First-principles data

formula  space group  case  functional  result
tetragonal Cu2Si2Yb  #139  -  hybrid DFT (HSE06)  electronic density of states near the Fermi level (within about 0.2 eV) 0.268 states/eV per atom
MgYAu2Cd2  P-3m1  +1.5% biaxial strain in the (0001) plane  DFT-PBEsol  electronic density of states near the Fermi level (within about 0.2 eV) 0.499 states/eV per atom; strain energy 6.062 meV/atom; average in-plane stress (σxx + σyy)/2 (tensile > 0) 2.927 GPa
trigonal S4Sn3Te2  #156  -  vdW-DF3-opt2  electronic density of states near the Fermi level (within about 0.2 eV) 0.335 states/eV per atom
orthorhombic Al4CoCuNi2  #47  -  SOGGA  electronic density of states near the Fermi level (within about 0.2 eV) 0.476 states/eV per atom
rhombohedral BTa2  #160  lattice fixed to that of Zr2B  DFT-PBEsol  electronic density of states near the Fermi level (within about 0.2 eV) 0.863 states/eV per atom; directionally averaged bare plasma frequency 3.218 eV; ωp (basal plane) 3.671 eV; Drude plasma frequency for light polarized along c 2.028 eV; bulk resistivity × MFP, directional mean 13.73 10⁻¹⁶ Ω m²; basal-plane ρλ 10.76 10⁻¹⁶ Ω m²
orthorhombic CrRuV6  #65  at 20 gigapascals  DFT-PBEsol  electronic density of states near the Fermi level (within about 0.2 eV) 0.906 states/eV per atom
tetragonal Ca3Y  #123  -  DFT-PBEsol  electronic density of states near the Fermi level (within about 0.2 eV) 1.843 states/eV per atom; average vF 1.652 10⁵ m/s; relative total energy (P4/nmm phase taken as zero) 60.20 meV/atom
orthorhombic Ba2CuPt  #38  -  DFT (r2SCAN)  electronic density of states near the Fermi level (within about 0.2 eV) 0.627 states/eV per atom; average vF 4.331 10⁵ m/s; G_VRH 14.60 GPa; Young's modulus E in the Hill approximation 37.68 GPa; relative total energy (R3m phase taken as zero) 27.06 meV/atom; νH 0.291
Ni2Ge  P-62m  -  DFT-PBEsol  electronic density of states near the Fermi level (within about 0.2 eV) 0.352 states/eV per atom; relative total energy (Pnma phase taken as zero) 6.12 meV/atom
Ru2Si2Zr  -  (100) slab, thickness ≈ 8 Å, indices referred to the ordered cell  rMS-RPBEl  electronic density of states near the Fermi level (within about 0.2 eV) 0.557 states/eV per atom
monoclinic Hf5Ir  #12  lattice fixed to that of Ta5Ir  HISS  electronic density of states near the Fermi level (within about 0.2 eV) 0.839 states/eV per atom
Ni5AgP  P4/mmm  -  DFT (r2SCAN)  electronic density of states near the Fermi level (within about 0.2 eV) 0.935 states/eV per atom